Computed values

At the EAM (force field) level, Ni3Fe2Cu3 in Cmmm shows a unit cell volume of 184.5 Å³ and a number of atoms in the cell of 16. According to r²SCAN, PdAgZn2 in Fm-3m has a unit cell volume of 234.6 Å³ and a number of atoms in the cell of 16. At the r²SCAN+rVV10 level, vacancy-ordered double perovskite Rb2HfBr6 in Fm-3m shows a unit cell volume of 1182 Å³, a number of atoms in the cell of 36 and a volume per atom of 32.82 Å³. At the r²SCAN level, KRh3Bi2 in P6/mmm shows a unit cell volume of 132.2 Å³ and a number of formula units Z of 1. At the DFT-LDA level, In2AlGaS4 in P1 shows a unit cell volume (8 atoms) of 178.8 Å³ and a volume per atom of 22.35 Å³. According to r²SCAN, BaPdGa in Pnma has a unit cell volume (Z = 4) of 313.0 Å³. At the optB88-vdW level, Pb4ZnS3Se2 in I4mm shows a unit cell volume (Z = 2) of 550.8 Å³ and a volume per atom of 27.54 Å³. At the r²SCAN level, SrCaLi2P2 in P-3m1 shows a unit cell volume of 123.6 Å³ and a number of formula units Z of 1. At the r²SCAN level, Rh2CrIn in Fm-3m shows a unit cell volume of 243.2 Å³, a number of formula units Z of 4 and a volume per atom of 15.20 Å³. According to GGA-PBEsol, alpha-quartz SiO2 has a unit cell volume of 115.4 Å³, a number of atoms in the cell of 9 and a volume per atom of 12.82 Å³. At the DFT-LDA level, 1T-HfS2 shows a unit cell volume (3 atoms) of 61.91 Å³. At the GGA-PBE level, ZrTiSiGe in Pmm2 shows a unit cell volume of 139.3 Å³ and a number of formula units Z of 2. At the HSE level, MgSnO3 in Pnma shows a unit cell volume (Z = 4) of 218.2 Å³. At the r²SCAN level, Sr2PbO4 in Pbam shows a unit cell volume of 219.7 Å³ and a number of atoms in the cell of 14. According to HSE, SmCuS2 in P3m1 has a unit cell volume of 86.08 Å³, a number of formula units Z of 1 and a volume per atom of 21.52 Å³. At the r²SCAN+U level, Li2CeCoO4 in I-42m shows a unit cell volume (Z = 2) of 175.2 Å³ and a volume per atom of 10.95 Å³.